Q: What does r²SCAN give for Sc9MgIn2 (space group P4/mmm)?
A: The magnetic moment is 0.5 μB/atom.

Q: What does r²SCAN give for Ti3Cr3SnGeSi (space group P-6)?
A: The magnetic moment is 0.6 μB/atom.

Task: estimate the r²SCAN result for CaSc2Ni (space group Pnma).
Answer: magnetic moment 0.0 μB/atom

Q: What does rVV10 give for NdHI2 (space group R3m) (on the lattice of LaHI2)?
A: The magnetic moment is 0.8 μB/atom.

Task: estimate the BEEF-vdW result for Sc2Al (space group P63/mmc).
Answer: magnetic moment 0.1 μB/atom

Task: estimate the r2SCAN+rVV10 result for K4CeAc3S8 (space group R-3m).
Answer: magnetic moment 0.1 μB/atom

Q: What does r²SCAN give for TiV6Al (space group Amm2)?
A: The magnetic moment is 0.1 μB/atom.

Task: estimate the r²SCAN result for K2PtF8 (space group C2/m).
Answer: magnetic moment 0.0 μB/atom

Task: estimate the r2SCAN+rVV10 result for Hf9PdZn3Pb (space group P63/mmc).
Answer: magnetic moment 0.0 μB/atom

Q: What does r²SCAN give for HfWMn4 (space group F-43m)?
A: The magnetic moment is 0.0 μB/atom.

Task: estimate the r2SCAN+rVV10 result for ZnInTe (space group Pm).
Answer: magnetic moment 0.0 μB/atom

Task: estimate the r²SCAN result for Mn2Co5SiB2 (space group P4/mbm).
Answer: magnetic moment 1.0 μB/atom

Task: estimate the HSE06 result for NiTa2O6 (space group P42/mnm).
Answer: magnetic moment 0.0 μB/atom

Q: What does r²SCAN give for PtCrGeO6 (space group P42nm)?
A: The magnetic moment is 0.2 μB/atom.

Task: estimate the r²SCAN result for MgO (space group P63/mmc).
Answer: magnetic moment 0.0 μB/atom

Q: What does PBEsol give for Sc14Sn4B18N3 (space group P-3m1)?
A: The magnetic moment is 0.0 μB/atom.

Task: estimate the r2SCAN+rVV10 result for CsGaNpBr6 (space group P312).
Answer: magnetic moment 0.3 μB/atom

Q: What does r²SCAN give for Sr2LuFeO6 (space group Fm-3m) (remark: not the ground state)?
A: The magnetic moment is 0.3 μB/atom.

Q: What does r2SCAN+rVV10 give for K3YPu2Te6 (space group C2/m)?
A: The magnetic moment is 0.0 μB/atom.

Q: What does r²SCAN give for Sr2MnPt3Sn4 (space group P-4m2)?
A: The magnetic moment is 0.4 μB/atom.

Task: estimate the r²SCAN result for Zn2Ti3O8 (space group Cmce).
Answer: magnetic moment 0.0 μB/atom

Q: What does r²SCAN give for FeCu3 (space group I4/mmm) (on the lattice of FeIr3)?
A: The magnetic moment is 0.8 μB/atom.

Q: What does r²SCAN give for Y2TcAl3 (space group P63/mmc)?
A: The magnetic moment is 0.0 μB/atom.

Q: What does r²SCAN give for Cs18Br19 (space group P2/m)?
A: The magnetic moment is 0.0 μB/atom.